crystal	symmetry	system	theory	remark	result
amorphous HfO2–crystalline Hf3NbN4 interface, with 7 interfacial O atoms per nm²	-	-	r²SCAN	a learned potential made the glass; this method failed its lab check	effective work function of the metal on the dielectric 4.523 eV
Ag2HgGeTe2Se2	No. 42	conduction electrons	r2SCAN+SOC	The undoped crystal's own electrons and holes change the coefficient by 10 μV/K or more up to 10¹⁹ per cm³ at 300 K, up to 10¹⁹ at 600 K and up to 10²⁰ at 900 K, and the second set's often at heavier doping and lower temperature too. Those values hang on the overlap, and on giving electrons and holes the same relaxation time. r2SCAN can close a real gap. HSE06 gives these bands a gap of 0.20 eV	absolute Seebeck coefficient S(T = 600 K) at doping level N = 1e+18 cm⁻³ -49 μV K⁻¹; absolute Seebeck coefficient S(T = 600 K) at doping level N = 1e+19 cm⁻³ -83 μV K⁻¹; absolute Seebeck coefficient S(T = 600 K) at doping level N = 1e+20 cm⁻³ -95 μV K⁻¹